Compound  Symmetry  System  Method  Remark  Result
WMo3Se4S4  P3m1  mobile electrons  HSE06+SOC  -  absolute Seebeck coefficient S(T = 900 K) at doping level N = 1e+18 cm⁻³ -470 μV/K; absolute Seebeck coefficient S(T = 900 K) at doping level N = 1e+19 cm⁻³ -365 μV/K; absolute Seebeck coefficient S(T = 900 K) at doping level N = 1e+20 cm⁻³ -175 μV/K; absolute Seebeck coefficient S(T = 900 K) at doping level N = 1e+21 cm⁻³ -76 μV/K
ZnVO3F  P21/m  -  r²SCAN  -  modulus of rigidity 42.5 GPa; Young modulus 115 GPa; ν 0.35; crystal density 4.66 g/cm³; K 123 GPa; elastic anisotropy (universal index) 1.2
wurtz-stannite Cu2MgSiSe4  -  mobile electrons  HSE06+SOC  -  highest power factor normalised by the relaxation time at 300 K with a Seebeck coefficient of magnitude no less than 100 microvolts per K 1.7 ×10¹⁰ W/(m K² s); highest power factor normalised by the relaxation time at 600 K with a Seebeck coefficient of magnitude no less than 100 microvolts per K 5.3 ×10¹⁰ W/(m K² s)
Sr2LaBeO5  Pnma  -  HSE  -  computed direct band gap 0.98 eV
Th2N2Po  I4/mmm  -  HSEsol  -  computed electronic band gap 1.95 eV
LaSc3Ga4  Pmma  -  r²SCAN  -  small-sphere absorption in water over the 400–700 nm range 13 μm²/μm³; small-sphere absorption in water over the 700–1350 nm range 4.6 μm²/μm³
MgVO3  Cmcm  -  r2SCAN+U and HSE06  -  static dielectric constant ε0 6.0
SrGa2Ge2O8  P21/c  antisite Ge on the Ga sublattice, Wyck. 4e, frac. coords 0.07 0.69 0.05, defect's lowest-energy growth limit  r2SCAN with HSE06 band edges  -  defect formation energy with EF halfway between the VBM and CBM -0.81 eV
InNpO4  Cmmm  -  r2SCAN+U  -  energy above hull (E_hull) 44 meV atom⁻¹; crystal density 8.37 g/cm³
BiScS3  P21/m  antisite Sc on the Bi sublattice, at the chemical potential limit most favorable to the defect  r2SCAN+rVV10 with HSE06 band edges  -  defect formation energy at the valence band maximum (q = +3) 0.72 eV; defect formation energy at the valence band maximum (q = +2) 0.43 eV; defect formation energy at the valence band maximum (q = 0) 0.21 eV
Y3Zr4  P63/m  -  r²SCAN  -  mean atomic volume 27.0 Å³/atom
AgIn2SbTe2  I-4m2  -  r2SCAN+rVV10  -  occupied Te 5p band centre relative to the VBM -2.71 eV
bilayer of Mn3Te4  -  -  r2SCAN+rVV10  this method failed a lab check: work of separation  work of adhesion (Wad) 0.531 J m-2
In5GaN6  P31m  -  r²SCAN  -  mean atomic volume 14.8 Å³/atom
Im-3m Na(110) on Pm-3m RbCaF3(110)  -  -  r2SCAN+rVV10 with HSE06 band edges  this method failed a lab check: a barrier's change between two metals on one substrate  Schottky barrier Φn 1.52 eV; Schottky barrier Φp 7.19 eV
LiTiRhPb  F-43m  uniaxial strain ε = -0.5% along [001]  r²SCAN  -  computed min. direct gap 1.527 eV